{"formula": "ZrIr4Zn", "sg": "P4/mmm, #123", "xc": "r2SCAN", "bulk modulus [GPa]": 264}
{"formula": "ordered Mg0.5Hg0.5Te", "sg": "P-4m2, #115", "xc": "r²SCAN+rVV10", "net magnetic moment [μB per atom]": 0.00}
{"formula": "Y4MgAu", "sg": "F-43m", "xc": "r2SCAN", "states at Fermi level with spin-orbit coupling [per eV per atom]": 1.07}
{"formula": "Al4GeS4", "sg": "Pa-3", "xc": "r2SCAN", "gap slope with pressure [meV/GPa]": -0.5, "calculated gap slope with log volume [eV]": 0.02, "calculated least direct gap slope with log volume [eV]": -0.06, "hydrostatic bulk modulus [GPa]": 42.5}
{"formula": "Na5As3", "sg": "P4/mmm, #123", "xc": "r2SCAN", "net magnetic moment [μB per atom]": 0.00}
{"formula": "Ag3SbS4", "sg": "Pmn2_1, #31", "xc": "r2SCAN", "highest phonon frequency [cm-1]": 366, "highest longitudinal phonon frequency at gamma [cm-1]": 364, "mean phonon frequency [cm-1]": 159, "Debye temperature of the mean phonon frequency [K]": 304, "widest phonon gap [cm-1]": 83, "zero point energy [meV/atom]": 29.5}
{"formula": "VNbO4", "sg": "P2/c, #13", "case": "(001) surface plane, 5.0-Å-thick slab", "xc": "PBEsol", "density of states within about 0.2 eV of the Fermi level [states/eV per atom]": 0.244, "spin polarisation near the Fermi level [%]": 89.10, "largest spin moment on one atom [μB]": 1.271}
{"formula": "yttrium indium oxide", "sg": "Pna2_1, #33", "case": "in the unit cell of BiInO3", "xc": "r2SCAN", "lowest optical phonon at the zone centre (negative if imaginary) [cm⁻¹]": 85.75, "mean electronic relative permittivity": 4.364, "long-wavelength refractive index (mean over directions)": 2.089}
{"formula": "La5Pd6", "sg": "Cmmm", "xc": "r2SCAN", "calculated band gap [eV]": 0.00}
{"formula": "VRhAs", "sg": "Pnma, #62", "xc": "r2SCAN", "mean field temperature [K]": 892, "Curie Weiss temperature [K]": -888, "magnon bandwidth [meV]": 234, "fastest magnon speed [km/s]": 77}
{"formula": "Li2AcInO4", "sg": "I-42m, #121", "xc": "HSE06", "calculated band gap [eV]": 4.24}
{"formula": "chromia", "sg": "R-3c, #167", "xc": "r²SCAN+U", "bulk modulus [GPa]": 233, "measured": "bulk modulus 224 GPa (corundum)"}
{"formula": "tetragonal YSi2(001)/Sb2Se3(100)", "xc": "r²SCAN+rVV10", "remark": "this method failed a lab check: work of separation", "work of separation [J/m²]": 0.65}
{"formula": "Sr2MnHfS5", "sg": "Cmc21", "case": "at 300 K", "xc": "r2SCAN", "lattice thermal conductivity (a) [W/(m K)]": 2.5, "lattice thermal conductivity (b) [W/(m K)]": 0.93, "lattice thermal conductivity (c) [W/(m K)]": 0.87}
{"formula": "AgMg2F5", "sg": "Cmcm, #63", "xc": "HSE06", "volume [Å³ per atom]": 12.7}
{"formula": "Sr3Rh4Sb4", "sg": "Immm, #71", "xc": "r2SCAN", "remark": "metallic, and in good metals electrons carry most of the heat", "bulk over shear modulus": 2.88, "longitudinal sound speed [km/s]": 3.99, "transverse sound speed [km/s]": 1.94, "mean sound speed [km/s]": 2.18, "Debye temperature [K]": 224, "minimum lattice thermal conductivity [W/(m K)]": 0.52}